Simulation summary

Y2PtCu3 (Pmm2) / r²SCAN / smallest copper–copper separation d_min 2.38 Å / NN Pt–Cu separation 2.51 Å / NN Y–Cu separation 2.98 Å / NN Y–Pt separation 3.01 Å
Sc3TiN4 (Cmmm) / r²SCAN / energy released on reaction with solid Cu 0.00 eV per Cu atom / first-stage gravimetric Cu uptake capacity 0.0 %
Pd(NO3)2·2H2O (P2_1/c) / r²SCAN+rVV10 shifted to the HSE06 gap / refractive index in the long-wavelength limit 1.75 / optical dielectric constant 3.05 / RI at 589 nm 1.78 / long-wavelength birefringence 0.218 / birefringence at 589 nm 0.239 / Abbe number 31
Sc6InS3 (P21/m) / r²SCAN / formation energy from the elements -1.3 eV/atom